DFT results

| formula | symmetry | case | method | calculated bandgap [eV] |
|---|---|---|---|---|
| AuAlS2 | #15 | under biaxial strain of -0.75% in the (001) plane | evGW0@PBEsol | 1.30 |
| ZrAgCd2 | #123 | lattice parameters set to ZrAgIn2 values | DFT-HSE06 | 0.00 |